Calculated properties

TASK run on BeGeN2 (I-42d) finished: calculated direct–fundamental bandgap difference (TASK) = 0.06 eV
TASK run on Zr₂TeO₆ (P2₁/c) finished: calculated direct–fundamental bandgap difference (TASK) = 0.16 eV